DFT results

Au5Fe2As3 (Cmc2_1, no. 36) / r²SCAN+rVV10 / cell volume 715.2 Å³ / number of atoms in the cell 40
Cs2RuO4 (Pnma) / r2SCAN / unit-cell volume 633.9 Å³ / number of formula units Z 4
NiCo3Lu2Si4 (C222, no. 21) / r2SCAN / unit cell volume 279.5 Å³ / number of formula units Z 2
ordered PbSe0.8Te0.2 (C2/m, no. 12) / PET-OMat-S (machine-learned potential) / conventional cell volume (20 atoms) 621.0 Å³ / volume per atom 31.05 Å³
1T-SnS2 / r²SCAN+D3(BJ) / cell volume V (Z = 1) 69.04 Å³
chalcopyrite CuBTe2 / r²SCAN+rVV10 / unit-cell volume (Z = 4) 342.7 Å³ / volume per atom 21.42 Å³
PtI4 (C2/c, no. 15) / rev-vdW-DF2 / cell volume (Z = 4) 690.0 Å³
C5H4N2S2 (P2_1/m, no. 11) / r²SCAN+D3(BJ)-ATM / unit-cell volume (Z = 2) 310.8 Å³
BiIn2GaSe6 (R3) / SevenNet-0 (machine-learned potential) / cell volume (hexagonal axes) 807.8 Å³ / number of formula units Z 3 / volume per atom 26.93 Å³
Sn2Ag2K (I4/mmm, no. 139) / PBEsol / unit cell volume 261.1 Å³ / number of formula units Z 2
SrAgZn (P-62m) / PBEsol / unit cell volume 213.2 Å³ / number of atoms in the cell 9
Be2HgTl2Cl6 (P-1, no. 2) / r²SCAN+rVV10 / unit-cell volume 300.3 Å³ / number of formula units Z 1
GaPdO2 (R-3m, no. 166) / MACE-MPA-0 (machine-learned potential) / cell volume (hexagonal axes, Z = 3) 144.6 Å³
SiO2 (Ia-3d, no. 230) / r2SCAN / conventional cell volume 2479 Å³ / number of atoms in the cell 144
ordered In0.6Ga0.2Al0.2N (R3m, no. 160) / PBEsol / cell volume (hexagonal axes, 30 atoms) 408.9 Å³ / volume per atom 13.63 Å³
CaBa2SeO6 (Fm-3m, no. 225) / PBEsol / cell volume 544.8 Å³ / number of atoms in the cell 40 / volume per atom 13.62 Å³
GdTe3 (Cmcm, no. 63) / optB88-vdW / conventional cell volume 496.8 Å³ / number of formula units Z 4
IrMn4Cu3O12 (P1, no. 1) / r2SCAN / unit cell volume 197.6 Å³ / number of formula units Z 1
BeCu3 (P4/mmm, no. 123) / r2SCAN / cell volume 41.88 Å³ / number of formula units Z 1
Heusler MnCo2Ge / r2SCAN / cell volume V 184.0 Å³ / number of formula units Z 4
RhIrFe4Si2 (P-4m2, no. 115) / LDA / cell volume (8 atoms) 91.77 Å³
ordered Ga0.5Al0.5N (Pmm2, no. 25) / PBEsol / volume of the unit cell 131.0 Å³ / number of atoms in the cell 12
Cu2CsI3 (Cmcm, no. 63) / vdW-DF2 / unit cell volume 951.1 Å³ / number of formula units Z 4
Nb2TiWC4 (Pmm2, no. 25) / r2SCAN / cell volume 88.81 Å³ / number of formula units Z 1 / volume per atom 11.10 Å³
AlB2N3 (Fmm2, no. 42) / LDA / unit-cell volume (Z = 4) 232.0 Å³ / volume per atom 9.667 Å³
HgSe2 (Pa-3, no. 205) / SCAN / unit cell volume 309.9 Å³ / number of atoms in the cell 12 / volume per atom 25.82 Å³
cubic AlN (F-43m, no. 216) / PET-MAD-S 1.6+D3(BJ) (machine-learned potential) / conventional cell volume 82.63 Å³ / number of atoms in the cell 8
CuPtSr6 (P-31c, no. 163) / r2SCAN / volume of the conventional unit cell 697.8 Å³ / number of formula units Z 2
TlGeN2 (P63/mmc) / PBEsol / volume of the conventional unit cell 130.6 Å³ / number of atoms in the cell 8
ordered ZnSe0.5S0.5 (P-4m2, no. 115) / AM05 / volume of the conventional unit cell 85.55 Å³ / number of atoms in the cell 4
ScZrN (P-6m2) / HSE06 / cell volume V (Z = 2) 94.84 Å³
IrPtGe2 (Pmn21) / MACE-MPA-0 (machine-learned potential) / volume of the conventional unit cell (8 atoms) 130.4 Å³